Calculations on VO(OH)2 in C2/c (at 600 K) with r2SCAN+U+rVV10 yield a median vg (heat carriers, lowest-κ direction) of 2.4 km s⁻¹ and a median relaxation time of heat-carrying phonons along the lowest-κ direction of 4.5 ps.